Calculated properties

Cs4KNaSb2 in No. 187 by r2SCAN+rVV10 => energy above the convex hull 20 meV/atom, E_coh 1.91 eV/atom, D_calc 3.70 g cm⁻³, spin-orbit-corrected formation energy per atom -0.566 eV/atom